Compound	Space group	System	Method	Remark	Result
CaLa2YBi4	P2/m	-	r2SCAN+rVV10	-	electrons per atom (filled shells, La 5d) 2.0; electrons per atom (filled shells, La 4f) 0.2; band centre from the Fermi level (filled shells, La 4f) -0.72 eV; electrons per atom (filled shells, Y 4d) 1.9; electrons per atom (filled shells, Bi 6s) 1.7; band centre from the Fermi level (filled shells, Bi 6s) -9.88 eV
Sc$_{0.5}$Sn$_{0.5}$O$_{1.07}$N$_{0.46}$/4H-SiC	-	-	r²SCAN	a learned potential made the glass	insulator density 4.81 g/cm³
RbClF$_{6}$	R$\bar{3}$, no. 148	-	r²SCAN	-	electron density of states mass 19 m_e; effective density of conduction states at 300 K 2.1e+21 per cm³; distance to the next conduction band 0.00 eV; hole mass 14 m_e; hole density of states mass 18 m_e; effective density of valence states at 300 K 2e+21 per cm³
MgZrO$_{3}$ (magnesium zirconium trioxide)	R3c, no. 161	-	derived from first-order quasi-harmonic phonons in HSE06 (with r2SCAN's k-mesh correction)	-	thermoelastic relaxation strength at 300 K by HSE06 10.08 parts per thousand
BaGe$_{2}$F$_{6}$	C2/c, no. 15	(11$\bar{1}$) facet, top layer F, then Ge (out of GeF), F (out of GeF), F and Ge, from the bulk band edges	r²SCAN	-	surface ionization energy 7.08 eV
Na$_{2}$VO$_{3}$	C2/c, no. 15	-	r²SCAN	the magnetic order is undecided	net moment 0.17 μB/atom
MnCo2Al3	P4/mmm	neutral Al vacancy (14-fold site), 24-atom cell, from the pure elements	r²SCAN	doubtful: it includes the strain energy of another functional's geometry	defect formation energy 2.86 eV
ordered InSe$_{0.5}$S$_{0.5}$	-	2D slab, two layers, parallel, S over In	PET-OMAD-S+D3(BJ) (machine-learned potential)	-	binding energy of the two layers 0.467 J/m²
MgCr$_{2}$Te$_{4}$	Fd$\bar{3}$m, no. 227	-	HSE06+D3	-	net moment 0.86 μB/atom
cubic RuSi(110)/cubic ZnSe(110) heterostructure	-	-	r2SCAN+rVV10 with HSE06 band edges	-	valence offset (film less substrate) 1.04 eV; conduction offset (film less substrate) -0.60 eV
MnAl$_{4}$C$_{2}$	C2/m, no. 12	-	r²SCAN	-	shear modulus 68 GPa; Young's modulus 167 GPa
Ra$_{4}$Cu$_{2}$Sc$_{2}$O$_{9}$	Fmmm, no. 69	-	HSE	-	calculated least direct gap 2.36 eV; calculated band gap with spin-orbit coupling 2.27 eV
Sr$_{2}$Cu$_{3}$AuAl$_{4}$	P$\bar{4}$m2, no. 115	-	r²SCAN	-	electrons per atom (filled shells, Cu 3d) 9.7; band centre from the Fermi level (filled shells, Cu 3d) -3.25 eV; electrons per atom (filled shells, Au 5d) 9.6; band centre from the Fermi level (filled shells, Au 5d) -5.50 eV; electrons per atom (filled shells, Al 3p) 2.6; band centre from the Fermi level (filled shells, Al 3p) -2.47 eV
TaPd$_{7}$	Fm$\bar{3}$m, no. 225	-	EAM (force field)	-	volume 15.2 Å³/atom
IrZnGe$_{2}$	Cmcm, no. 63	-	r²SCAN	-	field gradient Vzz (Zn) 9.91 ×10²¹ V/m²; field gradient's asymmetry (Zn) 0.91; quadrupole coupling size (Zn) 29.2 MHz; highest NQR line (Zn) 7.85 MHz; field gradient Vzz (Ge) 5.44 ×10²¹ V/m²; field gradient's asymmetry (Ge) 0.50
CaRuZn	Imma, no. 74	-	r²SCAN	-	colour CIELAB (L*) 81; colour CIELAB (a*) -1; colour CIELAB (b*) 2; colour CIELAB (C*) 2
BeZnGe$_{2}$As$_{4}$	I$\bar{4}$, no. 82	-	revPBE0	-	volume 21.5 Å³/atom
Ba3CoNb2O9	P-3m1	at 300 K	r2SCAN+U	-	cubic forces at classical thermal displacements percent of harmonic 15; four phonon percent of heat carrying phonons scattering 6; tunnelling percent of conductivity 11
HgGa$_{4}$As$_{4}$S	R3m, no. 160	-	HLE17	-	calculated smallest direct gap 0.476 eV
Sc$_{3}$Te$_{2}$Se	C2/m, no. 12	-	r²SCAN	-	elastic constant (C11) 115 GPa; elastic constant (C12) 41.8 GPa; elastic constant (C13) 53.7 GPa; elastic constant (C22) 118 GPa; elastic constant (C23) 52.8 GPa; elastic constant (C33) 112 GPa
amorphous HfO2	-	Pt on Hf's site, mean over sites	HSE	this method missed its lab check; a learned potential made the glass	vertical level above valence band (charge -3 to -2) 2.15 eV; vertical level below conduction band (charge -3 to -2) 3.47 eV; vertical level above valence band (charge -3 to -4) 5.19 eV; vertical level below conduction band (charge -3 to -4) 0.42 eV; vertical level above valence band (charge -4 to -3) 1.94 eV; vertical level below conduction band (charge -4 to -3) 3.68 eV
Hf$_{3}$Zr$_{3}$GeBi$_{2}$	P$\bar{6}$, no. 174	1 + 1 superlattice	PET-MAD-S 1.6 (machine-learned potential)	-	energy of formation -0.37 eV/atom
LiFeGe$_{2}$O$_{6}$	C2/c, no. 15	-	r2SCAN+U shifted to the HSE06 gap	-	refractive index at long wavelengths 1.85; electronic permittivity 3.41; refractive index at 589 nm 1.89; birefringence at long wavelengths 0.066; birefringence at 589 nm 0.079; Abbe number 28
KCdPS$_{4}$	P2$_{1}$/m, no. 11	-	r2SCAN+rVV10	-	mean Bader basin volume (K) 21.2 Å³; mean Bader basin volume (Cd) 16.8 Å³; mean Bader basin volume (P) 9.7 Å³; mean Bader basin volume (S) 29.3 Å³
CoNiCu$_{4}$	P4/mmm, no. 123	-	r²SCAN	-	energy of formation 0.07 eV/atom
GaOF	P4$_{1}$2$_{1}$2, no. 92	-	r²SCAN	-	mean phonon frequency (Ga) 247 cm-1; mean phonon frequency (O) 518 cm-1; mean phonon frequency (F) 308 cm-1
Ag2InAlO4	P-3m1	In on Ag's site	HSE	further charges may be stable	transition level above valence band (+2/+1) 0.81 eV; transition level below conduction band (+2/+1) 1.24 eV; transition level above valence band (+1/0) 1.20 eV; transition level below conduction band (+1/0) 0.85 eV
Fe$_{11}$O$_{12}$	P$\bar{1}$, no. 2	-	r2SCAN+U	-	rms displacement along one axis at 0 K (Fe) 0.042 Å; rms displacement along one axis at 0 K (O) 0.055 Å
BaGeTeO$_{6}$	P$\bar{6}$c2, no. 188	fluorine replacing oxygen	r2SCAN with HSE06 band edges	-	unpaired electrons (charge +1) 0.00; unpaired electrons (charge 0) 1; unpaired electrons (charge -1) 0.00
La$_{4}$YN$_{5}$	I4, no. 79	p-type carriers	r2SCAN with spin–orbit coupling	The undoped crystal's own electrons and holes change the coefficient by 10 μV/K or more up to 10¹⁹ per cm³ at 600 K and up to 10²⁰ at 900 K, and the second set's often at heavier doping and lower temperature too. Those values, of which some even have their sign reversed, hang on the gap, and on giving electrons and holes the same relaxation time. r2SCAN usually makes a gap too narrow. HSE06 gives these bands a gap of 0.92 eV	Seebeck coefficient at 300 K (doping 1e+18 per cm³) 610 μV/K; Seebeck coefficient at 300 K (doping 1e+19 per cm³) 415 μV/K; Seebeck coefficient at 300 K (doping 1e+20 per cm³) 231 μV/K; Seebeck coefficient at 300 K (doping 1e+21 per cm³) 78 μV/K
CdAl$_{2}$SeTe$_{3}$	P1, no. 1	on the lattice of ZnAl2SeTe3	GGA-PBEsol	-	lowest optical phonon at the zone centre (negative if imaginary) 51.42 cm⁻¹
MgScCu$_{2}$	Fm$\bar{3}$m, no. 225	-	HSEsol	-	lowest optical phonon at the zone centre (negative if imaginary) 94.14 cm⁻¹